DFT results

Within SevenNet-0 (machine-learned potential), BeZnS2 in I-42d is found to have a volume of the conventional unit cell of 273.9 Å³ and a number of atoms in the cell of 16. Au1 Cu4 Sb1 in F-43m, No. 216 was studied in TM, where its volume of the conventional unit cell (Z = 4) equals 334.3 Å³. fcc Sb was studied in r2SCAN meta-GGA, where its volume of the conventional unit cell (4 atoms) equals 108.6 Å³. Within r2SCAN meta-GGA, Ge14 P3 Si15 in P1, No. 1 is found to have a volume of the conventional unit cell (32 atoms) of 671.4 Å³. Al1 F6 La1 in C2/m, No. 12 was studied in r2SCAN+rVV10, where its volume of the conventional unit cell (Z = 2) equals 187.7 Å³. O2 Zr1 in C2/m, No. 12 was studied in SevenNet-0 (machine-learned potential), where its volume of the conventional unit cell equals 369.8 Å³ and its number of formula units Z equals 8. Pd3 Sc2 Zr1 in P4/mmm, No. 123 was studied in r2SCAN meta-GGA, where its volume of the conventional unit cell equals 108.0 Å³, its number of atoms in the cell equals 6 and its volume per atom equals 18.01 Å³. Within r2SCAN+rVV10, LaMn2 in P4/nmm is found to have a volume of the conventional unit cell of 141.3 Å³ and a number of atoms in the cell of 6. Within GGA-PBEsol, Fe2 Ni2 Pd1 Pt1 in P4/mmm, No. 123 is found to have a volume of the conventional unit cell of 74.11 Å³ and a number of formula units Z of 1. Within r2SCAN meta-GGA, Ba1 Mg2 O3 in Immm, No. 71 is found to have a volume of the conventional unit cell (Z = 2) of 158.7 Å³. Co1 Mg1 O3 in R-3, No. 148 was studied in SevenNet-0 (machine-learned potential), where its volume of the conventional unit cell (hexagonal axes, 30 atoms) equals 290.4 Å³. Within DFT-LDA, TaSi in Cmmm is found to have a volume of the conventional unit cell (Z = 2) of 60.44 Å³. Within r2SCAN+SOC, La3RuGa2Zn3 in P-62m is found to have a volume of the conventional unit cell (9 atoms) of 197.7 Å³. Within MS2, Mo1 Ta3 W2 in P3m1, No. 156 is found to have a volume of the conventional unit cell of 98.53 Å³, a number of formula units Z of 1 and a volume per atom of 16.42 Å³. Al3 F18 Gd1 La2 in Immm, No. 71 was studied in GGA-PBEsol, where its volume of the conventional unit cell equals 822.2 Å³, its number of atoms in the cell equals 48 and its volume per atom equals 17.13 Å³. B2 ScRu in Pm-3m, No. 221 was studied in DFT-LDA, where its volume of the conventional unit cell equals 30.79 Å³ and its number of formula units Z equals 1. Within r2SCAN meta-GGA, Ba1 La1 O5 Sb1 in P2_1/c, No. 14 is found to have a volume of the conventional unit cell (32 atoms) of 489.3 Å³. Cu4 La1 Pt1 in P-6m2, No. 187 was studied in SCAN, where its volume of the conventional unit cell equals 94.96 Å³ and its number of atoms in the cell equals 6. Ge1 I2 La2 in R-3m, No. 166 was studied in r2SCAN+rVV10, where its volume of the conventional unit cell (hexagonal axes, 15 atoms) equals 563.9 Å³. Within GGA-PBEsol, Co2 Nb1 in Fd-3m, No. 227 is found to have a volume of the conventional unit cell (Z = 8) of 292.2 Å³ and a volume per atom of 12.18 Å³. NaSH in P21/m was studied in PET-OMAD-S+D3(BJ) (machine-learned potential), where its volume of the conventional unit cell (6 atoms) equals 92.75 Å³. orthorhombic ZnSiN2 was studied in GGA-PBEsol, where its volume of the conventional unit cell (Z = 4) equals 164.8 Å³ and its volume per atom equals 10.30 Å³. Ga1 Ir1 Pd1 Sn1 Sr1 in P4/nmm, No. 129 was studied in r2SCAN meta-GGA, where its volume of the conventional unit cell (10 atoms) equals 212.4 Å³. Within DFT-LDA, B2 RuTa in Pm-3m is found to have a volume of the conventional unit cell of 30.26 Å³ and a number of atoms in the cell of 2.